First-principles data

Q: What does DFT-r2SCAN give for a H interstitial defect (H_i) in orthorhombic CoGe2 (space group Cmce, orthorhombic)?
A: The binding energy of one added H atom is -0.74 eV, the volume that one added H atom takes up is 5.6 Å³ and the change of the cell's net moment with one H atom added is 0.00 μB.